Task: estimate the DFT (r2SCAN) result for Rb2NaZrOF5 (I4mm).
Answer: volume of the unit cell 329.6 Å³, number of atoms in the cell 20 and volume per atom 16.48 Å³

Task: estimate the DFT (PBEsol) result for Zr5Nb (C2/m).
Answer: volume of the unit cell (12 atoms) 254.4 Å³ and volume per atom 21.20 Å³

Task: estimate the PET-OMat-S (machine-learned potential) result for PrAlO3 (R-3c).
Answer: volume of the unit cell (hexagonal axes) 329.6 Å³ and number of atoms in the cell 30

Task: estimate the DFT (r2SCAN) result for Cu2MnSiSSe3 (Cm).
Answer: volume of the unit cell 332.3 Å³ and number of atoms in the cell 16

Task: estimate the HISS result for HgSnSe (P3m1).
Answer: volume of the unit cell 87.30 Å³ and number of formula units Z 1

Task: estimate the hybrid DFT (HSE06) result for CdBr3 (C2).
Answer: volume of the unit cell (16 atoms) 669.5 Å³

Q: What does DFT (r2SCAN) give for Ag (R-3m)?
A: The volume of the unit cell (hexagonal axes, 9 atoms) is 155.9 Å³.

Q: What does HSEsol give for Hf4InGeN2 (P-6m2)?
A: The volume of the unit cell (8 atoms) is 124.9 Å³ and the volume per atom is 15.61 Å³.

Q: What does DFT (r2SCAN) give for Ti2Au3C (P-3m1)?
A: The volume of the unit cell (6 atoms) is 91.50 Å³.

Q: What does DFT (r2SCAN) give for La2TiPd3As4 (P-4m2)?
A: The volume of the unit cell is 200.7 Å³ and the number of formula units Z is 1.

Q: What does DFT (r2SCAN) give for Pt2Ni9Ge (P4/mmm)?
A: The volume of the unit cell is 139.4 Å³ and the number of formula units Z is 1.

Q: What does DFT (r2SCAN) give for Li2BiInSe4 (P2/m)?
A: The volume of the unit cell is 184.2 Å³, the number of formula units Z is 1 and the volume per atom is 23.02 Å³.